Crystal  Space group  Method  Plasma frequency [eV]  Rms Fermi velocity [×10⁵ m/s]  Resistivity times mean free path [×10⁻¹⁶ Ω m²]  Lowest plasma frequency [eV]  Highest plasma frequency [eV]  Resistivity times mean free path along best axis [×10⁻¹⁶ Ω m²]
Y3RhB7  Cmcm, No. 63  r2SCAN meta-GGA  2.19  3.12  33.9  1.83  2.75  22.3
WMn3Pt12  P4/mmm, No. 123  r2SCAN meta-GGA  3.43  3.11  15.0  2.56  3.79  12.6
Zr2AsP  R3m, No. 160  r2SCAN meta-GGA  1.51  3.19  71.6  1.03  1.70  57.0
V8Mo3  C2/m, No. 12  r2SCAN meta-GGA  5.05  3.40  7.31  4.82  5.32  6.76
Fe2SiP  Pmc21, No. 26  r2SCAN meta-GGA  1.98  2.09  29.6  0.92  2.67  17.5
FeNi2Ir  Pmmn  r2SCAN meta-GGA  4.24  4.69  14.2  4.16  4.30  12.7
VFeAs2  Pmc21, No. 26  r2SCAN meta-GGA  0.97  1.18  71.9  0.53  1.21  49.6
Ba3AgZn2  P4/mmm  r2SCAN meta-GGA  3.97  4.30  15.3  3.69  4.11  13.6
TiVMn2  P4/mmm, No. 123  r2SCAN meta-GGA  4.86  3.86  9.38  4.75  5.06  8.17
Y4N3S  P63/mmc, No. 194  r2SCAN meta-GGA  3.22  6.35  31.3  0.91  3.89  21.9
Ni5Pt  Amm2, No. 38  r2SCAN meta-GGA  5.63  3.40  7.33  5.08  6.32  5.48
NaHgIn  P-6m2  r2SCAN meta-GGA  5.59  10.1  16.7  4.97  6.65  13.3
Cu6TiNbS8  P-4m2  r2SCAN meta-GGA  1.51  1.73  40.0  1.49  1.55  37.6
Cu2MgTe3  P21/m, No. 11  r2SCAN+rVV10  4.31  8.24  25.5  0.68  7.31  9.63
Y2PdIn8  P4/mmm, No. 123  r2SCAN meta-GGA  4.93  7.73  16.6  3.65  5.45  13.8
LiCu2O3  Pmmn, No. 59  r2SCAN meta-GGA  3.62  4.11  16.2  1.02  6.05  5.99
Mg3AgZn2  P4/mmm, No. 123  r2SCAN meta-GGA  7.60  12.2  10.8  7.31  7.75  10.4
Ca2PtGeSi2  Fmmm, No. 69  r2SCAN meta-GGA  3.13  4.97  26.4  2.18  3.60  20.8
Ti2NiPd  Pmm2, No. 25  r2SCAN meta-GGA  3.53  2.70  11.7  2.51  4.53  7.40
La4RhPTe2  P2/m, No. 10  r2SCAN+rVV10  2.08  2.47  30.2  1.48  2.51  21.1
Ba2Au6Sn3  P-62m  r2SCAN meta-GGA  3.61  5.59  23.7  3.41  3.97  19.8
Mg3IrAl3Si2  P-62m, No. 189  r2SCAN meta-GGA  5.24  6.60  12.7  5.15  5.41  12.3
InGa2Sn  Cmcm, No. 63  r2SCAN meta-GGA  7.37  10.7  10.3  6.73  8.17  8.59
Y4ScAg5  P4/mmm, No. 123  r2SCAN meta-GGA  4.61  5.68  13.5  3.90  4.92  11.7